Computed values

According to r2SCAN meta-GGA, BaNiCuGe (R3m) has a 400–700 nm absorption cross section per volume of a sphere in water in the small-particle limit of 27 μm²/μm³ and a 700–1350 nm absorption cross section per volume of a sphere in water in the small-particle limit of 6.4 μm²/μm³.
At the HSE06 hybrid DFT level, WPt2Se4STe (Cm) shows a near-Fermi-level density of states (DOS, window half-width ≈ 0.2 eV) of 0.231 states/eV per atom.
According to r2SCAN meta-GGA, Y₃Pt₄In₂ (C2/m) has an unscreened free-electron (Drude) plasma energy of 3.92 eV, a minimum unscreened plasma energy over polarizations of 2.83 eV, a lowest plasmon energy ħω_pl of 12.29 eV, a negative of the ratio of the real to the imaginary part of the permittivity at 633 nm of 0.38, a solar absorptance αs (opaque) of 40 % and a T_lum (film thickness 10 nm) of 36 %.
According to r²SCAN with HSE06 band edges, N on O's site in ScTaO4 (Pnc2) (site 4c at 0.34 0.74 0.56) (remark: further charges may be stable) has an emission FWHM at 300 K for electron capture in charge state 0 of 0.69 eV.